* La$_{3}$SbPO in P2$_{1}$/m, No. 11, Sb-121 Mossbauer data: r2SCAN+rVV10 Sb isomer shift relative to InSb 1.19 mm/s, electric quadrupole interaction parameter eQV_zz for antimony -2.85 mm/s, V$_{zz}$(Sb) 6.50 ×10²¹ V/m², electric field gradient asymmetry η at the antimony nucleus 0.06